Computed values

Crystal  Space group  Theory  Effective mass of holes mh along the highest-mass direction [mₑ]
NiV4S8  P-1  HSE06  2.5